crystal & symmetry & system & functional & calculated VBM–CBM gap [eV] \\
\hline
NaLiB2C2 & P-6m2, No. 187 & +3% uniaxial strain along [0001], other dimensions held & MS2 & 0.86 \\
Ca2CuTaO6 & P21/m, No. 11 & - & r²SCAN & 0.00 \\
MgNi7As2 & I4/mmm, No. 139 & - & r²SCAN & 0.00 \\
TlAuBr2 & C2/m, No. 12 & - & HSE06 & 2.94 \\